Calculated properties

| crystal | space group | case | theory | remark | result |
|---|---|---|---|---|---|
| GeNb3S6 | P63/mcm | holes | r2SCAN with spin–orbit coupling | The undoped crystal's own electrons and holes change the coefficient by 10 μV/K or more up to 10²¹ per cm³ at 300 K, up to 10²¹ at 600 K and up to 10²¹ at 900 K, and the second set's often at heavier doping and lower temperature too. Those values hang on the overlap, and on giving electrons and holes the same relaxation time. r2SCAN can close a real gap. HSE06 gives these bands no gap | Seebeck coefficient at 300 K (doping 1e+18 per cm³) 13 μV/K; Seebeck coefficient at 300 K (doping 1e+19 per cm³) 13 μV/K; Seebeck coefficient at 300 K (doping 1e+20 per cm³) 13 μV/K; Seebeck coefficient at 300 K (doping 1e+21 per cm³) 11 μV/K |
| rock-salt SbSc | Fm-3m, cubic | electrons | r2SCAN with spin–orbit coupling | The undoped crystal's own electrons and holes change the coefficient by 10 μV/K or more up to 10²¹ per cm³ at 300 K, up to 10²¹ at 600 K and up to 10²¹ at 900 K, and the second set's often at heavier doping and lower temperature too. Those values hang on the overlap, and on giving electrons and holes the same relaxation time. r2SCAN can close a real gap. HSE06 gives these bands no gap | Seebeck coefficient at 300 K (doping 1e+18 per cm³) -5 μV/K; Seebeck coefficient at 300 K (doping 1e+19 per cm³) -5 μV/K; Seebeck coefficient at 300 K (doping 1e+20 per cm³) -5 μV/K; Seebeck coefficient at 300 K (doping 1e+21 per cm³) -7 μV/K |
| tantalum rhodium indium antimonide Ta₂Rh₂InSb | I-42d, tetragonal | electrons | r2SCAN with spin–orbit coupling | The undoped crystal's own electrons and holes change the coefficient by 10 μV/K or more up to 10¹⁸ per cm³ at 900 K, and the second set's often at heavier doping and lower temperature too. Those values hang on the gap, and on giving electrons and holes the same relaxation time. HSE06 gives these bands a gap of 1.21 eV | Seebeck coefficient at 300 K (doping 1e+18 per cm³) -453 μV/K; Seebeck coefficient at 300 K (doping 1e+19 per cm³) -266 μV/K; Seebeck coefficient at 300 K (doping 1e+20 per cm³) -114 μV/K; Seebeck coefficient at 300 K (doping 1e+21 per cm³) -26 μV/K |
| InSSb | Cm, monoclinic | electrons | HSE06 with spin–orbit coupling | - | Seebeck coefficient at 300 K (doping 1e+18 per cm³) -332 μV/K; Seebeck coefficient at 300 K (doping 1e+19 per cm³) -164 μV/K; Seebeck coefficient at 300 K (doping 1e+20 per cm³) -65 μV/K |
| YbI2 | P-3m1 | holes | r2SCAN with spin–orbit coupling | The undoped crystal's own electrons and holes change the coefficient by 10 μV/K or more up to 10¹⁹ per cm³ at 300 K, up to 10²¹ at 600 K and up to 10²¹ at 900 K, and the second set's often at heavier doping and lower temperature too. Those values, of which some even have their sign reversed, hang on the gap, and on giving electrons and holes the same relaxation time. r2SCAN usually makes a gap too narrow. HSE06 gives these bands a gap of 2.43 eV; The holes are so heavy that they may hop rather than move in bands, which the calculation assumes | Seebeck coefficient at 300 K (doping 1e+18 per cm³) -639 μV/K; Seebeck coefficient at 300 K (doping 1e+19 per cm³) 346 μV/K; Seebeck coefficient at 300 K (doping 1e+20 per cm³) 490 μV/K; Seebeck coefficient at 300 K (doping 1e+21 per cm³) 296 μV/K |
| Sm2O2(CN2) | P-3m1 | electrons | HSE | - | Seebeck coefficient at 300 K (doping 1e+18 per cm³) -469 μV/K; Seebeck coefficient at 300 K (doping 1e+19 per cm³) -275 μV/K; Seebeck coefficient at 300 K (doping 1e+20 per cm³) -115 μV/K; Seebeck coefficient at 300 K (doping 1e+21 per cm³) -65 μV/K |
| Engel's salt (KMgH₉C₂O₁₀) | - | electrons | HSE06 with spin–orbit coupling | - | Seebeck coefficient at 300 K (doping 1e+18 per cm³) -425 μV/K; Seebeck coefficient at 300 K (doping 1e+19 per cm³) -233 μV/K; Seebeck coefficient at 300 K (doping 1e+20 per cm³) -79 μV/K |
| C14H8Ag2N8 | P-1 | holes | r2SCAN with spin–orbit coupling | - | Seebeck coefficient at 300 K (doping 1e+18 per cm³) 702 μV/K; Seebeck coefficient at 300 K (doping 1e+19 per cm³) 504 μV/K; Seebeck coefficient at 300 K (doping 1e+20 per cm³) 307 μV/K; Seebeck coefficient at 300 K (doping 1e+21 per cm³) 119 μV/K |
| Ba(OH)₂·H₂O | Pmc2₁, orthorhombic | holes | HSE06 with spin–orbit coupling | - | Seebeck coefficient at 300 K (doping 1e+18 per cm³) 724 μV/K; Seebeck coefficient at 300 K (doping 1e+19 per cm³) 526 μV/K; Seebeck coefficient at 300 K (doping 1e+20 per cm³) 332 μV/K; Seebeck coefficient at 300 K (doping 1e+21 per cm³) 168 μV/K |
| Ca2ZnO3 | Immm | holes | HSE06 with spin–orbit coupling | - | Seebeck coefficient at 300 K (doping 1e+18 per cm³) 774 μV/K; Seebeck coefficient at 300 K (doping 1e+19 per cm³) 576 μV/K; Seebeck coefficient at 300 K (doping 1e+20 per cm³) 378 μV/K; Seebeck coefficient at 300 K (doping 1e+21 per cm³) 187 μV/K |
| barium lanthanum silver selenide BaLaAgSe₃ | Cmcm, orthorhombic | electrons | r2SCAN with spin–orbit coupling | - | Seebeck coefficient at 300 K (doping 1e+18 per cm³) -469 μV/K; Seebeck coefficient at 300 K (doping 1e+19 per cm³) -274 μV/K; Seebeck coefficient at 300 K (doping 1e+20 per cm³) -107 μV/K; Seebeck coefficient at 300 K (doping 1e+21 per cm³) -27 μV/K |
| B₆O₁₂SZn₄ | I-43m, cubic | electrons | r2SCAN with spin–orbit coupling | - | Seebeck coefficient at 300 K (doping 1e+18 per cm³) -406 μV/K; Seebeck coefficient at 300 K (doping 1e+19 per cm³) -215 μV/K; Seebeck coefficient at 300 K (doping 1e+20 per cm³) -70 μV/K |
| half-Heusler NiSbSc | F-43m, cubic | electrons | r2SCAN with spin–orbit coupling | The undoped crystal's own electrons and holes change the coefficient by 10 μV/K or more up to 10¹⁸ per cm³ at 300 K, up to 10¹⁹ at 600 K and up to 10²⁰ at 900 K, and the second set's often at heavier doping and lower temperature too. Those values, of which some even have their sign reversed, hang on the gap, and on giving electrons and holes the same relaxation time. HSE06 gives these bands a gap of 0.35 eV | Seebeck coefficient at 300 K (doping 1e+18 per cm³) -594 μV/K; Seebeck coefficient at 300 K (doping 1e+19 per cm³) -416 μV/K; Seebeck coefficient at 300 K (doping 1e+20 per cm³) -222 μV/K; Seebeck coefficient at 300 K (doping 1e+21 per cm³) -67 μV/K |
| calcium hafnium zirconium oxide Ca₂HfZrO₆ | P2₁/c, monoclinic | holes | r2SCAN with spin–orbit coupling | - | Seebeck coefficient at 300 K (doping 1e+18 per cm³) 622 μV/K; Seebeck coefficient at 300 K (doping 1e+19 per cm³) 425 μV/K; Seebeck coefficient at 300 K (doping 1e+20 per cm³) 243 μV/K; Seebeck coefficient at 300 K (doping 1e+21 per cm³) 113 μV/K |
| BiCuOTe | P4/nmm, tetragonal | holes | r2SCAN with spin–orbit coupling | The undoped crystal's own electrons and holes change the coefficient by 10 μV/K or more up to 10²⁰ per cm³ at 300 K, up to 10²⁰ at 600 K and up to 10²¹ at 900 K, and the second set's often at heavier doping and lower temperature too. Those values, of which some even have their sign reversed, hang on the overlap, and on giving electrons and holes the same relaxation time. r2SCAN can close a real gap. HSE06 gives these bands a gap of 0.20 eV | Seebeck coefficient at 300 K (doping 1e+18 per cm³) 12 μV/K; Seebeck coefficient at 300 K (doping 1e+19 per cm³) 25 μV/K; Seebeck coefficient at 300 K (doping 1e+20 per cm³) 106 μV/K; Seebeck coefficient at 300 K (doping 1e+21 per cm³) 59 μV/K |
| cubic TeZn | - | holes | r2SCAN with spin–orbit coupling | - | Seebeck coefficient at 300 K (doping 1e+18 per cm³) 452 μV/K; Seebeck coefficient at 300 K (doping 1e+19 per cm³) 258 μV/K; Seebeck coefficient at 300 K (doping 1e+20 per cm³) 98 μV/K; Seebeck coefficient at 300 K (doping 1e+21 per cm³) 30 μV/K |
| MoO3 | Pna21 | electrons | HSE06 with spin–orbit coupling | - | Seebeck coefficient at 300 K (doping 1e+18 per cm³) -546 μV/K; Seebeck coefficient at 300 K (doping 1e+19 per cm³) -352 μV/K; Seebeck coefficient at 300 K (doping 1e+20 per cm³) -188 μV/K; Seebeck coefficient at 300 K (doping 1e+21 per cm³) -69 μV/K |
| K₂ZnCr₄O₁₄·2H₂O | P-1, triclinic | electrons | HSE06 with spin–orbit coupling | The electrons are so heavy that they may hop rather than move in bands, which the calculation assumes | Seebeck coefficient at 300 K (doping 1e+18 per cm³) -698 μV/K; Seebeck coefficient at 300 K (doping 1e+19 per cm³) -499 μV/K; Seebeck coefficient at 300 K (doping 1e+20 per cm³) -301 μV/K; Seebeck coefficient at 300 K (doping 1e+21 per cm³) -108 μV/K |
| NaCl-type BaS | - | holes | HSE06 with spin–orbit coupling | - | Seebeck coefficient at 300 K (doping 1e+18 per cm³) 597 μV/K; Seebeck coefficient at 300 K (doping 1e+19 per cm³) 401 μV/K; Seebeck coefficient at 300 K (doping 1e+20 per cm³) 227 μV/K; Seebeck coefficient at 300 K (doping 1e+21 per cm³) 117 μV/K |
| silver bismuth sulfide Ag₃BiS₃ | R3c, rhombohedral | holes | HSE06 with spin–orbit coupling | - | Seebeck coefficient at 300 K (doping 1e+18 per cm³) 403 μV/K; Seebeck coefficient at 300 K (doping 1e+19 per cm³) 213 μV/K; Seebeck coefficient at 300 K (doping 1e+20 per cm³) 69 μV/K |
| AgO₆SbTe | P-31c, trigonal | holes | r2SCAN with spin–orbit coupling | The undoped crystal's own electrons and holes change the coefficient by 10 μV/K or more up to 10¹⁸ per cm³ at 600 K and up to 10²⁰ at 900 K, and the second set's often at heavier doping and lower temperature too. Those values, of which some even have their sign reversed, hang on the gap, and on giving electrons and holes the same relaxation time. r2SCAN usually makes a gap too narrow. HSE06 gives these bands a gap of 1.85 eV | Seebeck coefficient at 300 K (doping 1e+18 per cm³) 776 μV/K; Seebeck coefficient at 300 K (doping 1e+19 per cm³) 578 μV/K; Seebeck coefficient at 300 K (doping 1e+20 per cm³) 379 μV/K; Seebeck coefficient at 300 K (doping 1e+21 per cm³) 179 μV/K |
| BaBiNO₅ | Cm, monoclinic | holes | HSE06 with spin–orbit coupling | - | Seebeck coefficient at 300 K (doping 1e+18 per cm³) 608 μV/K; Seebeck coefficient at 300 K (doping 1e+19 per cm³) 411 μV/K; Seebeck coefficient at 300 K (doping 1e+20 per cm³) 220 μV/K; Seebeck coefficient at 300 K (doping 1e+21 per cm³) 73 μV/K |
| In4Se3S | P63mc | holes | HSE06 with spin–orbit coupling | - | Seebeck coefficient at 300 K (doping 1e+18 per cm³) 460 μV/K |
| Ag₂CdGeS₄ | I-42m, tetragonal | holes | r2SCAN with spin–orbit coupling | The undoped crystal's own electrons and holes change the coefficient by 10 μV/K or more up to 10¹⁸ per cm³ at 900 K, and the second set's often at heavier doping and lower temperature too. Those values hang on the gap, and on giving electrons and holes the same relaxation time. r2SCAN usually makes a gap too narrow. HSE06 gives these bands a gap of 1.63 eV | Seebeck coefficient at 300 K (doping 1e+18 per cm³) 599 μV/K; Seebeck coefficient at 300 K (doping 1e+19 per cm³) 404 μV/K; Seebeck coefficient at 300 K (doping 1e+20 per cm³) 229 μV/K; Seebeck coefficient at 300 K (doping 1e+21 per cm³) 91 μV/K |
| magnesium indium tin arsenide MgIn₂SnAs₄ | I-42m, tetragonal | holes | HSE06 with spin–orbit coupling | - | Seebeck coefficient at 300 K (doping 1e+18 per cm³) 463 μV/K; Seebeck coefficient at 300 K (doping 1e+19 per cm³) 270 μV/K; Seebeck coefficient at 300 K (doping 1e+20 per cm³) 111 μV/K; Seebeck coefficient at 300 K (doping 1e+21 per cm³) 41 μV/K |
| SSeZn₂ | P3m1, trigonal | electrons | HSE06 with spin–orbit coupling | - | Seebeck coefficient at 300 K (doping 1e+18 per cm³) -274 μV/K; Seebeck coefficient at 300 K (doping 1e+19 per cm³) -107 μV/K; Seebeck coefficient at 300 K (doping 1e+20 per cm³) -28 μV/K |
| B₂CaO₆Sr₂ | C2/m, monoclinic | holes | r2SCAN with spin–orbit coupling | - | Seebeck coefficient at 300 K (doping 1e+18 per cm³) 640 μV/K; Seebeck coefficient at 300 K (doping 1e+19 per cm³) 442 μV/K; Seebeck coefficient at 300 K (doping 1e+20 per cm³) 245 μV/K; Seebeck coefficient at 300 K (doping 1e+21 per cm³) 74 μV/K |
| indium aluminum nitride InAl₂N₃ | Cmc2₁, orthorhombic | electrons | r2SCAN with spin–orbit coupling | - | Seebeck coefficient at 300 K (doping 1e+18 per cm³) -328 μV/K; Seebeck coefficient at 300 K (doping 1e+19 per cm³) -148 μV/K; Seebeck coefficient at 300 K (doping 1e+20 per cm³) -41 μV/K |
| LaO₁₂Sb₅ | R-3m, rhombohedral | holes | r2SCAN with spin–orbit coupling | - | Seebeck coefficient at 300 K (doping 1e+18 per cm³) 720 μV/K; Seebeck coefficient at 300 K (doping 1e+19 per cm³) 522 μV/K; Seebeck coefficient at 300 K (doping 1e+20 per cm³) 323 μV/K; Seebeck coefficient at 300 K (doping 1e+21 per cm³) 124 μV/K |
| Cu2HgSnSe4 | Pmn21 | electrons | r2SCAN with spin–orbit coupling | The undoped crystal's own electrons and holes change the coefficient by 10 μV/K or more up to 10¹⁸ per cm³ at 300 K, up to 10¹⁹ at 600 K and up to 10¹⁹ at 900 K, and the second set's often at heavier doping and lower temperature too. Those values hang on the gap, and on giving electrons and holes the same relaxation time. r2SCAN can close a real gap | Seebeck coefficient at 300 K (doping 1e+18 per cm³) -82 μV/K; Seebeck coefficient at 300 K (doping 1e+19 per cm³) -67 μV/K; Seebeck coefficient at 300 K (doping 1e+20 per cm³) -28 μV/K |
| yttrium scandium indium telluride Y₂ScIn₃Te₆ | C2/m, monoclinic | holes | r2SCAN with spin–orbit coupling | The undoped crystal's own electrons and holes change the coefficient by 10 μV/K or more up to 10¹⁹ per cm³ at 300 K, up to 10¹⁹ at 600 K and up to 10²⁰ at 900 K, and the second set's often at heavier doping and lower temperature too. Those values, of which some even have their sign reversed, hang on the overlap, and on giving electrons and holes the same relaxation time. r2SCAN can close a real gap. HSE06 gives these bands no gap | Seebeck coefficient at 300 K (doping 1e+18 per cm³) -31 μV/K; Seebeck coefficient at 300 K (doping 1e+19 per cm³) -21 μV/K; Seebeck coefficient at 300 K (doping 1e+20 per cm³) 25 μV/K |
| C₃H₁₁AlOSi | C2/c, monoclinic | electrons | HSE06 with spin–orbit coupling | - | Seebeck coefficient at 300 K (doping 1e+18 per cm³) -507 μV/K; Seebeck coefficient at 300 K (doping 1e+19 per cm³) -311 μV/K; Seebeck coefficient at 300 K (doping 1e+20 per cm³) -137 μV/K; Seebeck coefficient at 300 K (doping 1e+21 per cm³) -27 μV/K |